We ran DFT (r2SCAN) on CoPtBe₂ [Fm3̄m] and found that its maximum atomic magnetic moment μ_max is 1.00 μB, its saturation magnetic polarisation J_s is 0.00 T, its absolute spin polarisation at the Fermi level is 0.00 % and its energy gain of the FM state over the most stable alternative spin configuration is -45 meV per magnetic atom.
When RbKBaSrBr6 [R3] is calculated with DD-r²SCANH, the calculated E_g is 7.61 eV.
When a LaRu₂/InGaP₂(110) Schottky contact is calculated with DFT (r2SCAN), the interfacial energy is -1.66 J/m².
When Cs₂NpBr₆ [Fm3̄m] is calculated with r²SCAN+rVV10, the specific heat at constant volume at 298 K is 0.224 J/g·K.
We ran r²SCAN+rVV10 on strontium polonide [Fm3̄m] (absolute temperature 600 K) and found that its ω at 50% κ_ph accumulation (100 nm grains) is 47 cm^-1 and its ω at 90% κ_ph accumulation (100 nm grains) is 68 cm^-1.
We ran r²SCAN with HSE06 band edges on phosphorus-site selenium (SeP) in BaGe₂P₂ [P4₂mc] (defect formation energy minimized over growth conditions) and found that its formation energy in the +1 charge state with the Fermi level at the valence band maximum is 0.69 eV and its formation energy in the 0 charge state with the Fermi level at the valence band maximum is 1.93 eV.
When Ti₆Fe₅ [Immm] is calculated with DFT (r2SCAN), the atomic volume is 13.5 Å³/atom.
We ran DFT (LDA) on Sc₃Zn₂In [P4/mmm] (remark: doubtful: it includes the strain energy of another functional's geometry) and found that its formation energy from the elements is -0.44 eV per atom.